We ran r²SCAN on Zn<sub>7</sub>Rh(O<sub>2</sub>)<sub>8</sub> in P-1, #2 and found that its unit cell volume (24 atoms) is 234.2 Å³.

When LaLuIrO6 in P312 is calculated with r²SCAN, the cell volume (Z = 1) is 130.3 Å³.

When Cu<sub>9</sub>Au<sub>5</sub> in R-3m, #166 is calculated with r²SCAN, the unit-cell volume (hexagonal axes, 42 atoms) is 585.1 Å³.

We ran PBEsol on Gd<sub>3</sub>Pd<sub>3</sub>Cd<sub>2</sub>Sn in Amm2, #38 and found that its unit cell volume is 384.6 Å³ and its number of formula units Z is 2.